Computed values

According to LDA, Al3B5N8 (P3m1, No. 156) has a unit cell volume of 156.7 Å³ and a number of formula units Z of 1.